Calculated properties

K₂ZrO₃ [Cmc2₁] | r2SCAN | magnetization M 0.00 μB/atom
Na₂VO₂N [Cmc2₁] | r2SCAN+rVV10 | magnetization M 0.00 μB/atom
CsBaNb2Se6 [P-6m2] | r2SCAN+rVV10 | magnetization M 0.00 μB/atom
LiMgGaF₆ [P3̄1c] | PBE | magnetization M 0.00 μB/atom
Li₂AuAs [Cmcm] | HSEsol | magnetization M 0.00 μB/atom
Ba₂H₃Br [P3̄m1] | r2SCAN+rVV10 | magnetization M 0.00 μB/atom
Mg2BN2Br [C2/c] | r2SCAN | magnetization M 0.00 μB/atom
Cs2ZnF4 [I4/mmm] | r2SCAN | magnetization M 0.00 μB/atom